DFT results

beta-Si$_{3}$N$_{4}$, O replacing N adjacent to an interstitial O atom (O$_{\mathrm{N}}$–O$_{\mathrm{i}}$) / r²SCAN / E$_{b}$ (energy cost of separating the pair) for (O$_{\mathrm{N}}$–O$_{\mathrm{i}}$)$^{0}$ formed from O$_{\mathrm{N}}^{+1}$ + O$_{\mathrm{i}}^{-1}$ 2.26 eV
GaN, As replacing N adjacent to an interstitial F atom (As$_{\mathrm{N}}$–F$_{\mathrm{i}}$) / HSE (remark: As_N–F_i can rearrange into a lower defect; F_i can rearrange into a lower defect) / E$_{b}$ (energy cost of separating the pair) for (As$_{\mathrm{N}}$–F$_{\mathrm{i}}$)$^{-1}$ formed from As$_{\mathrm{N}}^{0}$ + F$_{\mathrm{i}}^{-1}$ -0.02 eV
corundum (Al$_{2}$O$_{3}$), Ge replacing Al adjacent to La replacing Al (Ge$_{\mathrm{Al}}$–La$_{\mathrm{Al}}$) / PBE0 (remark: some electrons of Ge_Al–La_Al(-3) may be the host's own; some electrons of Ge_Al(-3) may be the host's own) / E$_{b}$ (energy cost of separating the pair) for (Ge$_{\mathrm{Al}}$–La$_{\mathrm{Al}}$)$^{-3}$ formed from Ge$_{\mathrm{Al}}^{-3}$ + La$_{\mathrm{Al}}^{0}$ 0.94 eV
wurtzite ZnO [P63mc], Cl on O's site next to N on O's site / HSE / E$_{b}$ (energy cost of separating the pair) for (Cl$_{\mathrm{O}}$–N$_{\mathrm{O}}$)$^{+1}$ formed from Cl$_{\mathrm{O}}^{+1}$ + N$_{\mathrm{O}}^{0}$ 0.15 eV / E$_{b}$ (energy cost of separating the pair) for (Cl$_{\mathrm{O}}$–N$_{\mathrm{O}}$)$^{0}$ formed from Cl$_{\mathrm{O}}^{+1}$ + N$_{\mathrm{O}}^{-1}$ 0.49 eV
diamond-cubic Ge [Fd-3m], Sn on Ge's site next to a vacancy of Ge / HSE / E$_{b}$ (energy cost of separating the pair) for p-type limit, E$_{F}$ = E$_{v}$ 0.76 eV / E$_{b}$ (energy cost of separating the pair) for E$_{F}$ = E$_{v}$ + E$_{g}$/2 0.92 eV / E$_{b}$ (energy cost of separating the pair) for n-type limit, E$_{F}$ = E$_{c}$ 0.72 eV / E$_{b}$ (energy cost of separating the pair) for neutral pair from neutral constituents 0.76 eV
cubic Y$_{2}$O$_{3}$ [Ia$\bar{3}$, #206], F replacing O adjacent to Zr replacing Y (F$_{\mathrm{O}}$–Zr$_{\mathrm{Y}}$) / HSE / E$_{b}$ (energy cost of separating the pair) for Fermi level at the host's own trapped hole's level -0.40 eV / E$_{b}$ (energy cost of separating the pair) for E$_{F}$ = E$_{v}$ + E$_{g}$/2 -0.40 eV / E$_{b}$ (energy cost of separating the pair) for n-type limit, E$_{F}$ = E$_{c}$ 0.15 eV / E$_{b}$ (energy cost of separating the pair) for neutral pair from neutral constituents 0.56 eV
cassiterite (SnO$_{2}$), N replacing O adjacent to the O vacancy (N$_{\mathrm{O}}$–V$_{\mathrm{O}}$) / PBE0 (remark: N_O–v_O(+6) may not be converged; the host may rearrange around N_O–v_O(+6); N_O(+4) may not be converged; the host may rearrange around N_O(+4)) / E$_{b}$ (energy cost of separating the pair) for (N$_{\mathrm{O}}$–V$_{\mathrm{O}}$)$^{+6}$ formed from N$_{\mathrm{O}}^{+4}$ + V$_{\mathrm{O}}^{+2}$ -1.95 eV
monoclinic ZrO2 [P21/c], Ge on Zr's site next to Y on Zr's site / PBE0 / E$_{b}$ (energy cost of separating the pair) for (Ge$_{\mathrm{Zr}}$–Y$_{\mathrm{Zr}}$)$^{0}$ formed from Ge$_{\mathrm{Zr}}^{+1}$ + Y$_{\mathrm{Zr}}^{-1}$ 0.62 eV / E$_{b}$ (energy cost of separating the pair) for (Ge$_{\mathrm{Zr}}$–Y$_{\mathrm{Zr}}$)$^{-1}$ formed from Ge$_{\mathrm{Zr}}^{0}$ + Y$_{\mathrm{Zr}}^{-1}$ 0.30 eV / E$_{b}$ (energy cost of separating the pair) for (Ge$_{\mathrm{Zr}}$–Y$_{\mathrm{Zr}}$)$^{-3}$ formed from Ge$_{\mathrm{Zr}}^{-2}$ + Y$_{\mathrm{Zr}}^{-1}$ -0.22 eV
monoclinic HfO2 [P21/c], Al on Hf's site next to Ti on Hf's site / HSE (remark: the host may rearrange around Al_Hf–Ti_Hf(+1); the host may rearrange around Al_Hf(+1)) / E$_{b}$ (energy cost of separating the pair) for Fermi level at the host's own trapped hole's level 0.04 eV
α-quartz GeO$_{2}$, Y replacing Ge adjacent to an interstitial H atom (Y$_{\mathrm{Ge}}$–H$_{\mathrm{i}}$) / HSE (remark: Y_Ge can rearrange into a lower defect) / E$_{b}$ (energy cost of separating the pair) for E$_{F}$ = E$_{v}$ + E$_{g}$/2 1.55 eV / E$_{b}$ (energy cost of separating the pair) for neutral pair from neutral constituents 4.95 eV
ceria (CeO2) [Fm-3m], Sc on Ce's site next to a vacancy of O / HSE / E$_{b}$ (energy cost of separating the pair) for E$_{F}$ = E$_{v}$ + E$_{g}$/2 0.77 eV
beta-Ga2O3 [C2/m], C on O's site next to Hf on Ga's site / HSE (remark: the host may rearrange around C_O–Hf_Ga(+3); the host may rearrange around C_O(+2)) / E$_{b}$ (energy cost of separating the pair) for (C$_{\mathrm{O}}$–Hf$_{\mathrm{Ga}}$)$^{+3}$ formed from C$_{\mathrm{O}}^{+2}$ + Hf$_{\mathrm{Ga}}^{+1}$ -1.20 eV
Cu$_{2}$O [Pn$\bar{3}$m, #224], Cl replacing O adjacent to the O vacancy (Cl$_{\mathrm{O}}$–V$_{\mathrm{O}}$) / HSE / E$_{b}$ (energy cost of separating the pair) for (Cl$_{\mathrm{O}}$–V$_{\mathrm{O}}$)$^{+1}$ formed from Cl$_{\mathrm{O}}^{+1}$ + V$_{\mathrm{O}}^{0}$ 0.48 eV / E$_{b}$ (energy cost of separating the pair) for (Cl$_{\mathrm{O}}$–V$_{\mathrm{O}}$)$^{0}$ formed from Cl$_{\mathrm{O}}^{0}$ + V$_{\mathrm{O}}^{0}$ 0.56 eV
InGaZnO$_{4}$ [P2/m, #10], Li replacing Zn adjacent to the Ga vacancy (Li$_{\mathrm{Zn}}$–V$_{\mathrm{Ga}}$), an ordered alloy / HSE (remark: Li_Zn–v_Ga(-4) can rearrange into a lower defect; Li_Zn–v_Ga(-4) may not be converged; Li_Zn–v_Ga can rearrange into a lower defect; v_Ga can rearrange into a lower defect) / E$_{b}$ (energy cost of separating the pair) for (Li$_{\mathrm{Zn}}$–V$_{\mathrm{Ga}}$)$^{-4}$ formed from Li$_{\mathrm{Zn}}^{-1}$ + V$_{\mathrm{Ga}}^{-3}$ -1.16 eV
Si, substitutional Zn atom adjacent to a Si interstitial (Zn$_{\mathrm{Si}}$–Si$_{\mathrm{i}}$) / r²SCAN (remark: Zn_Si–Si_i(+2) has rearranged away from the named sites) / E$_{b}$ (energy cost of separating the pair) for (Zn$_{\mathrm{Si}}$–Si$_{\mathrm{i}}$)$^{+2}$ formed from Zn$_{\mathrm{Si}}^{0}$ + Si$_{\mathrm{i}}^{+2}$ 3.23 eV
alpha-quartz SiO$_{2}$ [P3$_{2}$21, #154], B replacing Si adjacent to Hf replacing Si (B$_{\mathrm{Si}}$–Hf$_{\mathrm{Si}}$) / HSE (remark: the host may rearrange around B_Si–Hf_Si(+1)) / E$_{b}$ (energy cost of separating the pair) for p-type limit, E$_{F}$ = E$_{v}$ 0.52 eV
InP, S replacing P adjacent to Zn replacing In (S$_{\mathrm{P}}$–Zn$_{\mathrm{In}}$) / HSE / E$_{b}$ (energy cost of separating the pair) for p-type limit, E$_{F}$ = E$_{v}$ 0.45 eV / E$_{b}$ (energy cost of separating the pair) for E$_{F}$ = E$_{v}$ + E$_{g}$/2 0.45 eV / E$_{b}$ (energy cost of separating the pair) for n-type limit, E$_{F}$ = E$_{c}$ 0.45 eV / E$_{b}$ (energy cost of separating the pair) for neutral pair from neutral constituents 1.80 eV
2H-MoS$_{2}$ [P6$_{3}$/mmc, #194], Se replacing S adjacent to W replacing Mo (Se$_{\mathrm{S}}$–W$_{\mathrm{Mo}}$) / r²SCAN / E$_{b}$ (energy cost of separating the pair) for (Se$_{\mathrm{S}}$–W$_{\mathrm{Mo}}$)$^{0}$ formed from Se$_{\mathrm{S}}^{0}$ + W$_{\mathrm{Mo}}^{0}$ -0.03 eV
h-BN, Be replacing B adjacent to Mg replacing B (Be$_{\mathrm{B}}$–Mg$_{\mathrm{B}}$) / HSE (remark: Be_B–Mg_B(+2) can rearrange into a lower defect) / E$_{b}$ (energy cost of separating the pair) for (Be$_{\mathrm{B}}$–Mg$_{\mathrm{B}}$)$^{+2}$ formed from Be$_{\mathrm{B}}^{0}$ + Mg$_{\mathrm{B}}^{+1}$ + h⁺ 1.25 eV
diamond (C), C interstitial adjacent to an interstitial H atom (C$_{\mathrm{i}}$–H$_{\mathrm{i}}$) / r²SCAN / E$_{b}$ (energy cost of separating the pair) for (C$_{\mathrm{i}}$–H$_{\mathrm{i}}$)$^{+1}$ formed from C$_{\mathrm{i}}^{0}$ + H$_{\mathrm{i}}^{+1}$ 3.32 eV / E$_{b}$ (energy cost of separating the pair) for (C$_{\mathrm{i}}$–H$_{\mathrm{i}}$)$^{0}$ formed from C$_{\mathrm{i}}^{0}$ + H$_{\mathrm{i}}^{0}$ 3.70 eV / E$_{b}$ (energy cost of separating the pair) for (C$_{\mathrm{i}}$–H$_{\mathrm{i}}$)$^{-1}$ formed from C$_{\mathrm{i}}^{0}$ + H$_{\mathrm{i}}^{-1}$ 3.37 eV
4H-SiC, P replacing C adjacent to Sc replacing Si (P$_{\mathrm{C}}$–Sc$_{\mathrm{Si}}$) / HSE / E$_{b}$ (energy cost of separating the pair) for (P$_{\mathrm{C}}$–Sc$_{\mathrm{Si}}$)$^{+1}$ formed from P$_{\mathrm{C}}^{+1}$ + Sc$_{\mathrm{Si}}^{0}$ 0.43 eV / E$_{b}$ (energy cost of separating the pair) for (P$_{\mathrm{C}}$–Sc$_{\mathrm{Si}}$)$^{0}$ formed from P$_{\mathrm{C}}^{+1}$ + Sc$_{\mathrm{Si}}^{-1}$ 0.60 eV
HfZrO$_{4}$ [Pc, #7], Al replacing Zr adjacent to F replacing O (Al$_{\mathrm{Zr}}$–F$_{\mathrm{O}}$), an ordered alloy / r²SCAN / E$_{b}$ (energy cost of separating the pair) for (Al$_{\mathrm{Zr}}$–F$_{\mathrm{O}}$)$^{+1}$ formed from Al$_{\mathrm{Zr}}^{0}$ + F$_{\mathrm{O}}^{+1}$ 0.19 eV / E$_{b}$ (energy cost of separating the pair) for (Al$_{\mathrm{Zr}}$–F$_{\mathrm{O}}$)$^{0}$ formed from Al$_{\mathrm{Zr}}^{-1}$ + F$_{\mathrm{O}}^{+1}$ 0.53 eV / E$_{b}$ (energy cost of separating the pair) for (Al$_{\mathrm{Zr}}$–F$_{\mathrm{O}}$)$^{-1}$ formed from Al$_{\mathrm{Zr}}^{-1}$ + F$_{\mathrm{O}}^{0}$ 0.41 eV / E$_{b}$ (energy cost of separating the pair) for (Al$_{\mathrm{Zr}}$–F$_{\mathrm{O}}$)$^{-2}$ formed from Al$_{\mathrm{Zr}}^{-1}$ + F$_{\mathrm{O}}^{-1}$ 0.28 eV
AlAs, Si replacing Al adjacent to Si replacing Al (Si$_{\mathrm{Al}}$–Si$_{\mathrm{Al}}$) / HSE / E$_{b}$ (energy cost of separating the pair) for p-type limit, E$_{F}$ = E$_{v}$ -0.35 eV / E$_{b}$ (energy cost of separating the pair) for E$_{F}$ = E$_{v}$ + E$_{g}$/2 -0.35 eV / E$_{b}$ (energy cost of separating the pair) for n-type limit, E$_{F}$ = E$_{c}$ 0.44 eV / E$_{b}$ (energy cost of separating the pair) for neutral pair from neutral constituents 0.44 eV
CuAu-I ordered InGaAs$_{2}$, Be replacing Ga adjacent to the In vacancy (Be$_{\mathrm{Ga}}$–V$_{\mathrm{In}}$), an ordered alloy / r²SCAN (remark: Be_Ga–v_In can rearrange into a lower defect; v_In can rearrange into a lower defect) / E$_{b}$ (energy cost of separating the pair) for (Be$_{\mathrm{Ga}}$–V$_{\mathrm{In}}$)$^{-2}$ formed from Be$_{\mathrm{Ga}}^{-1}$ + V$_{\mathrm{In}}^{-1}$ -0.23 eV
zinc-blende GaP [F-43m], Zn on Ga's site next to interstitial H / HSE / E$_{b}$ (energy cost of separating the pair) for (Zn$_{\mathrm{Ga}}$–H$_{\mathrm{i}}$)$^{0}$ formed from Zn$_{\mathrm{Ga}}^{-1}$ + H$_{\mathrm{i}}^{+1}$ 0.92 eV / E$_{b}$ (energy cost of separating the pair) for (Zn$_{\mathrm{Ga}}$–H$_{\mathrm{i}}$)$^{-2}$ formed from Zn$_{\mathrm{Ga}}^{-1}$ + H$_{\mathrm{i}}^{-1}$ -0.41 eV
rutile (TiO$_{2}$), Mg replacing Ti adjacent to the O vacancy (Mg$_{\mathrm{Ti}}$–V$_{\mathrm{O}}$) / HSE (remark: sensitive to the host's soft mode) / E$_{b}$ (energy cost of separating the pair) for E$_{F}$ = E$_{v}$ + E$_{g}$/2 0.29 eV / E$_{b}$ (energy cost of separating the pair) for Fermi level at the host's own trapped electron's level 0.05 eV / E$_{b}$ (energy cost of separating the pair) for neutral pair from neutral constituents 5.68 eV
zircon-type HfSiO$_{4}$, antisite Si on the Hf sublattice adjacent to Ti replacing Hf (Si$_{\mathrm{Hf}}$–Ti$_{\mathrm{Hf}}$) / HSE / E$_{b}$ (energy cost of separating the pair) for E$_{F}$ = E$_{v}$ + E$_{g}$/2 0.29 eV / E$_{b}$ (energy cost of separating the pair) for neutral pair from neutral constituents 0.29 eV
CdTe, Na replacing Cd adjacent to Na replacing Cd (Na$_{\mathrm{Cd}}$–Na$_{\mathrm{Cd}}$) / HSE (remark: a lower state of Na_Cd–Na_Cd(0) may be missing) / E$_{b}$ (energy cost of separating the pair) for (Na$_{\mathrm{Cd}}$–Na$_{\mathrm{Cd}}$)$^{0}$ formed from Na$_{\mathrm{Cd}}^{-1}$ + Na$_{\mathrm{Cd}}^{-1}$ + 2 h⁺ 0.90 eV